Computed values

Compound; Symmetry; System; Functional; Remark; Result; measured
Ti6Si2S; P-62m; -; DFT-r2SCAN; -; "imaginary part of the dielectric constant due to interband transitions at 0.5 eV 62; imaginary part of the dielectric constant due to interband transitions at 0.75 eV 43; imaginary part of the dielectric constant due to interband transitions at 1 eV 38; imaginary part of the dielectric constant due to interband transitions at 1.25 eV 45; imaginary part of the dielectric constant due to interband transitions at 1.5 eV 41; imaginary part of the dielectric constant due to interband transitions at 2 eV 18"; -
Ba3SrNb2O9; P-3m1; -4.5% biaxial strain in the (10-10) plane, other dimensions held; DFT-r2SCAN; without LO-TO splitting; highest Γ-point phonon frequency 905 1/cm; -
Bi₂Sc₂Ca₂As; I4/mmm; -; r2SCAN+rVV10; -; calculated E_g^SOC 0.00 eV; -
Al₂InSc; P4/mmm; -; DFT-r2SCAN; -; "3d-projected local density of states at the Fermi level per eV per scandium atom 0.57; 5s-projected local density of states at the Fermi level per eV per indium atom 0.038; 5p-projected local density of states at the Fermi level per eV per indium atom 0.17; 3p-projected local density of states at the Fermi level per eV per aluminum atom 0.18"; -
Ru₁₀Nb₅TiB₄; P4/m; -; DFT-r2SCAN; -; "elastic constant C11 479 GPa; elastic constant C12 197 GPa; elastic constant C13 169 GPa; elastic constant C33 525 GPa; elastic constant C44 156 GPa; elastic constant C66 163 GPa"; -
CuAl3As2Se2; P-4m2; at 300 K; DFT-r2SCAN; -; "median speed of heat-carrying phonons along the lowest-κ direction 2.6 km/s; median relaxation time of heat-carrying phonons along the lowest-κ direction 89 ps"; -
Al₆Si₅; R3̄c; -; MN12-SX; -; calculated band gap 1.1 eV; -
V₃MnS₆; P6₃22; -; DFT-HSE06; -; calculated band gap 0.6 eV; -
NbBaSbO₆; P3̄1c; point defect V_Nb; r2SCAN with HSE06 band edges; -; "ZPL energy for hole capture by the -1 charge state 2.30 eV; E_rel (h⁺ capture at q = -1) 1.17 eV; average phonon energy for hole capture in charge state -1 42 meV; classical barrier height E_b for nonradiative h⁺ capture at q = -1 0.27 eV; peak emission energy E_em for hole capture at charge -1 (if radiative) 1.13 eV; emission FWHM at 300 K for hole capture in charge state -1 0.64 eV"; -
Pd₉VMg₂; P4/mmm; -; DFT-r2SCAN; -; "magnitude of the V quadrupole coupling constant 0.882 MHz; highest NQR transition frequency for V 0.189 MHz"; -
CoTi; Pm3̄m; point defect Mn_Ti, 1 in 16; DFT-r2SCAN; -; "electronic density of states near the Fermi level (within about 0.4 eV) 0.580 states/eV per atom; spin polarisation near the Fermi level 62.12 %; total spin magnetic moment of the cell 17.22 μ_B; highest spin magnetic moment among all atomic sites 3.553 μ_B"; -
AlNaP₂S₆; Fdd2; hole transport; HSE06 + spin-orbit coupling; -; "Seebeck coefficient at 900 K and a carrier concentration of 1e+18 cm⁻³ 798 μV K⁻¹; Seebeck coefficient at 900 K and a carrier concentration of 1e+19 cm⁻³ 599 μV K⁻¹; Seebeck coefficient at 900 K and a carrier concentration of 1e+20 cm⁻³ 400 μV K⁻¹; Seebeck coefficient at 900 K and a carrier concentration of 1e+21 cm⁻³ 197 μV K⁻¹"; -
cubic Laves phase Mg₂La; -; -; DFT-r2SCAN; -; E_f -0.1 eV/atom; -
BiBa₃NaO₆; R3̄c; hole transport; r2SCAN + spin-orbit coupling; -; "Seebeck coefficient at 300 K and a carrier concentration of 1e+18 cm⁻³ 692 μV K⁻¹; Seebeck coefficient at 300 K and a carrier concentration of 1e+19 cm⁻³ 494 μV K⁻¹; Seebeck coefficient at 300 K and a carrier concentration of 1e+20 cm⁻³ 298 μV K⁻¹; Seebeck coefficient at 300 K and a carrier concentration of 1e+21 cm⁻³ 117 μV K⁻¹"; -
C₁₇H₁₃ClFNO₃; P1̄; -; r2SCAN+rVV10; -; "nitrogen electric field gradient (V_zz) -8.12 ×10²¹ V/m²; N quadrupolar asymmetry parameter η_Q 0.25; magnitude of the N quadrupole coupling constant 4.02 MHz; highest NQR transition frequency for N 3.26 MHz; chlorine electric field gradient (V_zz) 36.2 ×10²¹ V/m²; Cl quadrupolar asymmetry parameter η_Q 0.17"; -
Ga₂Ni₄Sc; Fmmm; -; DFT-r2SCAN; -; "lightness in the CIE L*a*b* color space 74; a* 1; color parameter b* 4; C* 4"; -
CoHfGe; Pnma; +1.5% uniaxial strain along [010]; BEEF-vdW; -; calculated band gap 0.0 eV; -
Au₂BaSiTe₄; I222; at 300 K; r2SCAN+rVV10; -; "κ_ph 0.57 W/(m·K); phonon thermal conductivity of the isotopically pure crystal 0.57 W/(m·K); lattice thermal conductivity at a crystallite size of 100 nm 0.50 W/(m·K); lattice heat diffusivity 0.47 mm²/s; volumetric specific heat at constant volume 1.22 MJ/(m³ K); heat-capacity-weighted anharmonic linewidth-to-frequency ratio in percent 4.8"; -
SnMn₂Na₂S₆; C2/m; -; DFT-r2SCAN; -; unsigned on-site spin magnetic moment (Mn, w/ SOC) 3.65 μ_B; -
LiNbO3-type SnZnO₃; R3c; -; GW (G₀W₀@r2SCAN); -; "calculated minimum vertical gap between the valence and conduction bands 3.57 eV; spectral weight of the quasiparticle peak at the VBM 0.77; Z factor at the conduction band edge 0.83; calculated E_g^SOC 3.56 eV; calculated direct gap E_g,dir with spin-orbit coupling included 3.56 eV"; band gap = 3.4 eV
GeO₂; I4̄m2; -; DFT-r2SCAN; -; "valence-band hole effective mass within the ab plane 10 mₑ; m*_h,∥c 12 mₑ"; -
MoCu₂S₄; P4̄2m; point defect Cuᵢ; r2SCAN+rVV10 with HSE06 band edges; -; "(0/+) thermodynamic transition level above the valence band edge 0.64 eV; (0/+) thermodynamic transition level below the conduction band edge 1.19 eV"; -
PuTlSe₄; P4/nbm; -; r2SCAN+rVV10; -; "number of electrons in occupied 4p states per Se atom 4.2; Se 4p-band center vs. VBM (occupied states) -3.17 eV"; -
Sn₃Ni₁₂As; P4/mmm; -; DFT-r2SCAN; -; "absorption cross section per unit volume of a small sphere in water from 400 to 700 nm 21 μm²/μm³; absorption cross section per unit volume of a small sphere in water from 700 to 1350 nm 2.7 μm²/μm³"; -